Calculated properties

zirconium diantimonide (ZrSb2) [I4/mcm] was studied in r2SCAN meta-GGA, where its formation energy per atom equals -0.6 eV atom⁻¹.
Within r2SCAN meta-GGA, SrIn4Ge2 [Cmmm] is found to have a formation energy per atom of -0.2 eV atom⁻¹.
Within r²SCAN+rVV10, NaLi3Sr2S4 [P3m1] is found to have a formation energy per atom of -1.8 eV atom⁻¹.
ReTa2Te3S3 [Cm] was studied in PET-MAD-S 1.6 (machine-learned potential) (remark: doubtful: it includes the strain energy of another functional's geometry), where its formation energy per atom equals -0.6 eV atom⁻¹.
Within r2SCAN meta-GGA, SrInN [P4/nmm] is found to have a formation energy per atom of -0.6 eV atom⁻¹.
Within MS-PBEl, Sn3PbTe3Se [Amm2] is found to have a formation energy per atom of -0.3 eV atom⁻¹.
MgZn3Se4 [Cc] was studied in r²SCAN+D3(BJ)-ATM, where its formation energy per atom equals -1.0 eV atom⁻¹.
AuRb2Br [R-3m] was studied in r2SCAN meta-GGA, where its formation energy per atom equals -1.2 eV atom⁻¹.